Simulation summary

| compound | symmetry | theory | result |
|---|---|---|---|
| MoFeCuMg | P4mm, No. 99 | PBEsol | conventional cell volume 55.52 Å³; number of atoms in the cell 4 |
| Li$_3$Ni$_2$RuO$_6$ | C2/m, No. 12 | r2SCAN+U | unit-cell volume 216.7 Å³; number of atoms in the cell 24 |